Calculated properties

Crystal & Symmetry & Case & Method & Result \\
\hline
Mn$_{3}$OF$_{5}$ & P$\bar{1}$ & - & r2SCAN+U & mean Bader charge (Mn) 1.75 e; mean Bader charge (O) -1.20 e; mean Bader charge (F) -0.81 e \\
TiCo$_{5}$ & Cm & +1.5% biaxial strain parallel to (010), zero out-of-plane strain & EAM (force field) & energy relative to the unstrained cell 5.675 meV/atom; mean in-plane stress, positive in tension 4.859 GPa \\